{"formula": "Zr4AgCu", "sg": "Cmmm", "xc": "r²SCAN", "volume [Å³ per atom]": 20.4}
{"formula": "triclinic C14H19N3O3", "sg": "P-1, No. 2", "xc": "r2SCAN+rVV10", "energy above hull [meV/atom]": 152, "cohesive energy [eV/atom]": 4.74, "density [g/cm³]": 1.38}
{"formula": "monoclinic AsS2", "sg": "P21, No. 4", "xc": "r2SCAN+rVV10 and r2SCAN", "elastic constant (C46) [GPa]": -1.3}
{"formula": "trigonal CaInAlGe2", "sg": "P3m1, No. 156", "xc": "MACE-MPA-0 (machine-learned potential)", "lowest optical phonon at the zone centre (negative if imaginary) [cm⁻¹]": 66.77}
{"formula": "monoclinic NaLiZn3O4", "sg": "Cm, No. 8", "xc": "r2SCAN shifted to the HSE06 gap", "refractive index at long wavelengths": 1.84, "electronic permittivity": 3.39, "refractive index at 589 nm": 1.90, "birefringence at long wavelengths": 0.035, "birefringence at 589 nm": 0.036, "Abbe number": 17}
{"formula": "orthorhombic Y2PtZn", "sg": "Amm2, No. 38", "xc": "r²SCAN", "absorption of a small sphere in water (400 to 700 nm) [μm²/μm³]": 28, "absorption of a small sphere in water (700 to 1350 nm) [μm²/μm³]": 5.0}
{"formula": "P-6m2 WC(10-10)/Cmcm ZrSi2(010) interface", "xc": "r2SCAN+rVV10", "work of separation [J/m²]": 3.96, "shortest distance across [Å]": 1.90, "contact potential [eV]": -0.0200}
{"formula": "orthorhombic Sr2P", "sg": "Pnnm, No. 58", "xc": "GGA-PBEsol", "remark": "doubtful", "phonon-limited resistivity at 300 K [μΩ cm]": 182.2}
{"formula": "hexagonal YPdPtAl", "sg": "P63mc, No. 186", "xc": "r²SCAN", "states at the Fermi level per eV per atom of its element (Y 4d)": 0.64, "states at the Fermi level per eV per atom of its element (Pd 4d)": 0.14, "states at the Fermi level per eV per atom of its element (Pt 5d)": 0.16, "states at the Fermi level per eV per atom of its element (Al 3p)": 0.70}
{"formula": "monoclinic Cd2P3Cl", "sg": "C2/c, No. 15", "xc": "r²SCAN", "formation energy [eV per atom]": -0.49}
{"formula": "tetragonal Hf7Fe6Ge6H8", "sg": "I4/mmm, No. 139", "case": "double counting: fixed, bands: r2scan, kelvin: 600", "xc": "r2SCAN+DMFT at 600 K with a fixed double counting", "magnetic ions' share of the states at the poorer edge of the gap by DMFT, taken as 0 if there is no gap or a wide band sets it [%]": 0.00}
{"formula": "monoclinic Sr2ZnSi3", "sg": "Cm, No. 8", "xc": "PET-OMat-S (machine-learned potential)", "lowest optical phonon at the zone centre (negative if imaginary) [cm⁻¹]": 71.35}
{"formula": "orthorhombic CaAu2Zn10", "sg": "Fmmm, No. 69", "xc": "r²SCAN", "unscreened plasma energy of free electrons [eV]": 5.89, "least unscreened plasma energy over polarisations [eV]": 5.29, "lowest plasmon [eV]": 10.55, "plasmonic quality −ε1/ε2 at 633 nm": 1.1, "sunlight absorbed by an opaque piece [%]": 23, "daylight through a 10 nm film [%]": 23}
{"formula": "orthorhombic Mg2Pd2Al", "sg": "Immm, No. 71", "xc": "r²SCAN", "mean Bader charge (Mg) [e]": 1.57, "mean Bader charge (Pd) [e]": -2.28, "mean Bader charge (Al) [e]": 1.43}
{"formula": "CeAcN2I", "sg": "P21/m", "xc": "r2SCAN+rVV10", "field gradient Vzz (Ce) [×10²¹ V/m²]": 22.4, "field gradient's asymmetry (Ce)": 0.17, "field gradient Vzz (Ac) [×10²¹ V/m²]": 25.0, "field gradient's asymmetry (Ac)": 0.07, "field gradient Vzz (I) [×10²¹ V/m²]": -5.43, "field gradient's asymmetry (I)": 0.93}
{"formula": "monoclinic KBiMgS3", "sg": "P21/m, No. 11", "xc": "r2SCAN shifted to the HSE06 gap + spin-orbit coupling", "refractive index at 589 nm (at 15° from c)": 2.40, "refractive index at 589 nm (at 27° from a)": 2.85, "refractive index at 589 nm (along b)": 3.03}